DFT results

compound  space group  functional  product λ⟨ω²⟩ of EPC constant and mean square phonon frequency [meV²]  logarithmic average phonon frequency ω_log in r2SCAN, including any spin-orbit correction [meV]
AuSbAs  P213  Eliashberg theory (on r2SCAN's linear response, with PBEsol's spin-orbit correction)  79.4  10.2